First-principles data

Crystal & Symmetry & Theory & Result \\
\hline
Mg2HgCdS4 & I-42m, #121 & Boltzmann equation in r²SCAN+rVV10 & share of the lattice thermal conductivity that is tunnelling between modes at 300 K by the Boltzmann equation in r2SCAN 4.00 %; ratio of the best direction's lattice thermal conductivity to the worst's at 300 K by the Boltzmann equation in r2SCAN 2.28; lattice thermal conductivity in its worst direction at 300 K by the Boltzmann equation in r2SCAN 1.90 W/(m K); mean width of the phonons, as a share of their frequency, at 300 K by the Boltzmann equation in r2SCAN 2.30 %; mean lattice thermal conductivity in r2SCAN with dispersion forces at 300 K 3.52 W/(m K) \\
Ca2Ga2O5 & Pbca & Boltzmann equation in r²SCAN & share of the lattice thermal conductivity that is tunnelling between modes at 300 K by the Boltzmann equation in r2SCAN 30.03 %; ratio of the lattice thermal conductivity in r2SCAN at 300 K in the best direction to that in the worst 1.74; lattice thermal conductivity in r2SCAN at 300 K in the worst direction 1.93 W/(m K); mean width of the phonons, as a share of their frequency, in r2SCAN at 300 K 3.1 %; mean lattice thermal conductivity at 300 K by the Boltzmann equation in r2SCAN 2.71 W/(m K) \\
LaVN3 & P1, #1 & Boltzmann equation in r²SCAN & share of the lattice thermal conductivity that is tunnelling between modes at 300 K by the Boltzmann equation in r2SCAN 3.11 %; ratio of the best direction's lattice thermal conductivity to the worst's at 300 K by the Boltzmann equation in r2SCAN 1.65; lattice thermal conductivity in its worst direction at 300 K by the Boltzmann equation in r2SCAN 5.25 W/(m K); mean width of the phonons, as a share of their frequency, at 300 K by the Boltzmann equation in r2SCAN 1.54 %; mean lattice thermal conductivity at 300 K by the Boltzmann equation in r2SCAN 6.83 W/(m K); mean lattice thermal conductivity in r2SCAN at 300 K in grains of 20 nm 2.76 W/(m K) \\
Si2Te3 & P-31m, #162 & Boltzmann equation in r²SCAN+rVV10 & share of the lattice thermal conductivity that is tunnelling between modes at 300 K by the Boltzmann equation in r2SCAN 5.01 %; mean width of the phonons, as a share of their frequency, at 300 K by the Boltzmann equation in r2SCAN 2.99 % \\
ordered Mg0.8Zn0.2O & C2/m, #12 & Boltzmann equation in r²SCAN+rVV10 & share of the lattice thermal conductivity that is tunnelling between modes at 300 K by the Boltzmann equation in r2SCAN 4.23 %; ratio of the best direction's lattice thermal conductivity to the worst's at 300 K by the Boltzmann equation in r2SCAN 1.87; lattice thermal conductivity in r2SCAN with dispersion forces at 300 K in the worst direction 12.31 W/(m K); mean width of the phonons, as a share of their frequency, at 300 K by the Boltzmann equation in r2SCAN 1.32 %; mean lattice thermal conductivity at 300 K by the Boltzmann equation in r2SCAN 17.54 W/(m K) \\
BaTi6O13 & P-1, #2 & Boltzmann equation in r²SCAN & share of the lattice thermal conductivity that is tunnelling between modes at 300 K by the Boltzmann equation in r2SCAN 36.04 %; ratio of the best direction's lattice thermal conductivity to the worst's at 300 K by the Boltzmann equation in r2SCAN 1.19; lattice thermal conductivity in its worst direction at 300 K by the Boltzmann equation in r2SCAN 2.14 W/(m K); mean width of the phonons, as a share of their frequency, at 300 K by the Boltzmann equation in r2SCAN 3.76 %; mean lattice thermal conductivity in r2SCAN at 300 K 2.33 W/(m K) \\
TiGeTe4 & Cmc21, #36 & Boltzmann equation in r²SCAN+rVV10 & share of the lattice thermal conductivity that is tunnelling between modes at 300 K by the Boltzmann equation in r2SCAN 2.00 %; ratio of the best direction's lattice thermal conductivity to the worst's at 300 K by the Boltzmann equation in r2SCAN 7.02; lattice thermal conductivity in r2SCAN with dispersion forces at 300 K in the worst direction 0.89 W/(m K); mean width of the phonons, as a share of their frequency, in r2SCAN with dispersion forces at 300 K 1.4 %; mean lattice thermal conductivity at 300 K by the Boltzmann equation in r2SCAN 3.11 W/(m K) \\
PbGeTeO6 & P312, #149 & Boltzmann equation in r²SCAN & share of the lattice thermal conductivity that is tunnelling between modes at 300 K by the Boltzmann equation in r2SCAN 3.43 %; ratio of the best direction's lattice thermal conductivity to the worst's at 300 K by the Boltzmann equation in r2SCAN 2.84; lattice thermal conductivity in its worst direction at 300 K by the Boltzmann equation in r2SCAN 2.40 W/(m K); mean width of the phonons, as a share of their frequency, at 300 K by the Boltzmann equation in r2SCAN 1.36 %; mean lattice thermal conductivity in r2SCAN at 300 K 5.33 W/(m K) \\
LaY3Sc4O12 & Pm, #6 & Boltzmann equation in r²SCAN & share of the lattice thermal conductivity that is tunnelling between modes at 300 K by the Boltzmann equation in r2SCAN 20.32 %; ratio of the best direction's lattice thermal conductivity to the worst's at 300 K by the Boltzmann equation in r2SCAN 1.17; lattice thermal conductivity in its worst direction at 300 K by the Boltzmann equation in r2SCAN 2.71 W/(m K); mean width of the phonons, as a share of their frequency, at 300 K by the Boltzmann equation in r2SCAN 3.47 %; mean lattice thermal conductivity in r2SCAN at 300 K 2.97 W/(m K) \\
olivine-type Ca2SiSe4 & - & Boltzmann equation in r²SCAN & share of the lattice thermal conductivity that is tunnelling between modes at 300 K by the Boltzmann equation in r2SCAN 8.00 %; ratio of the best direction's lattice thermal conductivity to the worst's at 300 K by the Boltzmann equation in r2SCAN 1.88; lattice thermal conductivity in its worst direction at 300 K by the Boltzmann equation in r2SCAN 1.65 W/(m K); mean width of the phonons, as a share of their frequency, at 300 K by the Boltzmann equation in r2SCAN 1.70 %; mean lattice thermal conductivity in r2SCAN at 300 K 2.4 W/(m K) \\
As2TeSe2 & C2/m, #12 & Boltzmann equation in r²SCAN+rVV10 & share of the lattice thermal conductivity that is tunnelling between modes at 300 K by the Boltzmann equation in r2SCAN 11.69 %; ratio of the best direction's lattice thermal conductivity to the worst's at 300 K by the Boltzmann equation in r2SCAN 5.06; lattice thermal conductivity in its worst direction at 300 K by the Boltzmann equation in r2SCAN 0.54 W/(m K); mean width of the phonons, as a share of their frequency, at 300 K by the Boltzmann equation in r2SCAN 5.06 %; mean lattice thermal conductivity at 300 K by the Boltzmann equation in r2SCAN 1.38 W/(m K) \\
RaAl4O7 & Pnma, #62 & Boltzmann equation in r²SCAN & share of the lattice thermal conductivity that is tunnelling between modes at 300 K by the Boltzmann equation in r2SCAN 26.34 %; mean width of the phonons, as a share of their frequency, at 300 K by the Boltzmann equation in r2SCAN 2.31 % \\
Mg6Cd2SeS7 & P-4m2, #115 & Boltzmann equation in r²SCAN & share of the lattice thermal conductivity that is tunnelling between modes at 300 K by the Boltzmann equation in r2SCAN 2.45 %; ratio of the lattice thermal conductivity in r2SCAN at 300 K in the best direction to that in the worst 3.1; lattice thermal conductivity in r2SCAN at 300 K in the worst direction 3.55 W/(m K); mean width of the phonons, as a share of their frequency, in r2SCAN at 300 K 1.1 %; mean lattice thermal conductivity at 300 K by the Boltzmann equation in r2SCAN 8.53 W/(m K) \\
YAsO4 & P21/c, #14 & Boltzmann equation in r²SCAN & share of the lattice thermal conductivity that is tunnelling between modes at 300 K by the Boltzmann equation in r2SCAN 15.27 %; ratio of the best direction's lattice thermal conductivity to the worst's at 300 K by the Boltzmann equation in r2SCAN 1.11; lattice thermal conductivity in its worst direction at 300 K by the Boltzmann equation in r2SCAN 3.01 W/(m K); mean width of the phonons, as a share of their frequency, at 300 K by the Boltzmann equation in r2SCAN 2.18 %; mean lattice thermal conductivity at 300 K by the Boltzmann equation in r2SCAN 3.14 W/(m K) \\
ZnAl2GeN4 & I-42m & Boltzmann equation in r²SCAN & share of the lattice thermal conductivity that is tunnelling between modes at 300 K by the Boltzmann equation in r2SCAN 0.23 %; ratio of the best direction's lattice thermal conductivity to the worst's at 300 K by the Boltzmann equation in r2SCAN 1.11; lattice thermal conductivity in its worst direction at 300 K by the Boltzmann equation in r2SCAN 73.56 W/(m K); mean width of the phonons, as a share of their frequency, at 300 K by the Boltzmann equation in r2SCAN 0.43 %; mean lattice thermal conductivity at 300 K by the Boltzmann equation in r2SCAN 79.04 W/(m K) \\
MgGa2SiAs4 & I-42m & Boltzmann equation in r²SCAN & share of the lattice thermal conductivity that is tunnelling between modes at 300 K by the Boltzmann equation in r2SCAN 0.43 %; ratio of the best direction's lattice thermal conductivity to the worst's at 300 K by the Boltzmann equation in r2SCAN 1.04; lattice thermal conductivity in its worst direction at 300 K by the Boltzmann equation in r2SCAN 20.64 W/(m K); mean width of the phonons, as a share of their frequency, at 300 K by the Boltzmann equation in r2SCAN 0.52 %; mean lattice thermal conductivity in r2SCAN at 300 K 21.2 W/(m K) \\
Cd2SnSe4 & I-4, #82 & Boltzmann equation in r²SCAN+rVV10 & share of the lattice thermal conductivity that is tunnelling between modes at 300 K by the Boltzmann equation in r2SCAN 1.89 %; ratio of the best direction's lattice thermal conductivity to the worst's at 300 K by the Boltzmann equation in r2SCAN 1.50; lattice thermal conductivity in its worst direction at 300 K by the Boltzmann equation in r2SCAN 2.46 W/(m K); mean width of the phonons, as a share of their frequency, at 300 K by the Boltzmann equation in r2SCAN 1.23 %; mean lattice thermal conductivity in r2SCAN with dispersion forces at 300 K 3.28 W/(m K) \\
Cd3TeSe2 & Fdd2, #43 & Boltzmann equation in r²SCAN+rVV10 & share of the lattice thermal conductivity that is tunnelling between modes at 300 K by the Boltzmann equation in r2SCAN 9.82 %; ratio of the best direction's lattice thermal conductivity to the worst's at 300 K by the Boltzmann equation in r2SCAN 1.14; lattice thermal conductivity in its worst direction at 300 K by the Boltzmann equation in r2SCAN 2.54 W/(m K); mean width of the phonons, as a share of their frequency, at 300 K by the Boltzmann equation in r2SCAN 3.20 %; mean lattice thermal conductivity in r2SCAN with dispersion forces at 300 K 2.69 W/(m K) \\
BaPo & Fm-3m & Boltzmann equation in r²SCAN & share of the lattice thermal conductivity that is tunnelling between modes at 300 K by the Boltzmann equation in r2SCAN 1.00 %; ratio of the best direction's lattice thermal conductivity to the worst's at 300 K by the Boltzmann equation in r2SCAN 1.00; lattice thermal conductivity in its worst direction at 300 K by the Boltzmann equation in r2SCAN 5.59 W/(m K); mean width of the phonons, as a share of their frequency, at 300 K by the Boltzmann equation in r2SCAN 1.10 %; mean lattice thermal conductivity at 300 K by the Boltzmann equation in r2SCAN 5.59 W/(m K); mean lattice thermal conductivity in r2SCAN at 300 K in grains of 20 nm 2.15 W/(m K) \\
Cu2CdSnSe2S2 & C2, #5 & Boltzmann equation in r²SCAN & share of the lattice thermal conductivity that is tunnelling between modes at 300 K by the Boltzmann equation in r2SCAN 2.18 %; ratio of the best direction's lattice thermal conductivity to the worst's at 300 K by the Boltzmann equation in r2SCAN 1.16; lattice thermal conductivity in its worst direction at 300 K by the Boltzmann equation in r2SCAN 3.92 W/(m K); mean width of the phonons, as a share of their frequency, in r2SCAN at 300 K 3.6 %; mean lattice thermal conductivity at 300 K by the Boltzmann equation in r2SCAN 4.22 W/(m K) \\
RbSn3Sb3 & P3m1, #156 & Boltzmann equation in r²SCAN+rVV10 & share of the lattice thermal conductivity that is tunnelling between modes at 300 K by the Boltzmann equation in r2SCAN 6.55 %; mean width of the phonons, as a share of their frequency, at 300 K by the Boltzmann equation in r2SCAN 2.19 % \\
BiInS3 & P21/m, #11 & Boltzmann equation in r²SCAN+rVV10 & share of the lattice thermal conductivity that is tunnelling between modes at 300 K by the Boltzmann equation in r2SCAN 14.00 %; ratio of the best direction's lattice thermal conductivity to the worst's at 300 K by the Boltzmann equation in r2SCAN 2.32; lattice thermal conductivity in its worst direction at 300 K by the Boltzmann equation in r2SCAN 1.02 W/(m K); mean width of the phonons, as a share of their frequency, at 300 K by the Boltzmann equation in r2SCAN 4.00 %; mean lattice thermal conductivity in r2SCAN with dispersion forces at 300 K 1.7 W/(m K) \\
GaRuO4 & P21/c & Boltzmann equation in r²SCAN & share of the lattice thermal conductivity that is tunnelling between modes at 300 K by the Boltzmann equation in r2SCAN 2.55 %; mean width of the phonons, as a share of their frequency, at 300 K by the Boltzmann equation in r2SCAN 1.63 % \\
BaC4O4 & I4/mcm, #140 & Boltzmann equation in r²SCAN & share of the lattice thermal conductivity that is tunnelling between modes at 300 K by the Boltzmann equation in r2SCAN 4.85 %; ratio of the best direction's lattice thermal conductivity to the worst's at 300 K by the Boltzmann equation in r2SCAN 1.47; lattice thermal conductivity in its worst direction at 300 K by the Boltzmann equation in r2SCAN 3.05 W/(m K); mean width of the phonons, as a share of their frequency, at 300 K by the Boltzmann equation in r2SCAN 2.67 %; mean lattice thermal conductivity in r2SCAN at 300 K 3.53 W/(m K) \\